Calculated properties

[r²SCAN] Li8CeSe6 (R-3): energy separation between the two highest valence bands = 0.00 eV
[r²SCAN+rVV10] C7H11Cl3O (P-1): energy separation between the two highest valence bands = 0.07 eV
[r²SCAN] CsTmO2 (R-3m): energy separation between the two highest valence bands = 0.06 eV
[r²SCAN+rVV10] CaC2O4·H2O (P21/c): energy separation between the two highest valence bands = 0.00 eV
[r²SCAN+rVV10] BaSrTiSe4 (P21/m): energy separation between the two highest valence bands = 0.03 eV
[r²SCAN+rVV10] NaTlBeCl4 (P21/m): energy separation between the two highest valence bands = 0.00 eV
[r²SCAN+rVV10] Cs2HgI4 (P21/m): energy separation between the two highest valence bands = 0.00 eV
[r²SCAN+rVV10] C10H10HgI2N4 (P-1): energy separation between the two highest valence bands = 0.01 eV
[r²SCAN+rVV10] CaAg2SiSe4 (I222): energy separation between the two highest valence bands = 1.71 eV
[r²SCAN+rVV10] AcMgSnBr (R-3m): energy separation between the two highest valence bands = 0.00 eV
[r²SCAN] RbClF2 (P63/mmc): energy separation between the two highest valence bands = 0.00 eV
[r²SCAN+rVV10] C6H4CrErNO6 (P212121): energy separation between the two highest valence bands = 0.00 eV
[r²SCAN] CuBeAsO4 (I-4): energy separation between the two highest valence bands = 0.43 eV
[r²SCAN+rVV10] CH3ON5 (Cc): energy separation between the two highest valence bands = 0.00 eV
[r²SCAN] CsRbPtF6 (P-31c): energy separation between the two highest valence bands = 0.00 eV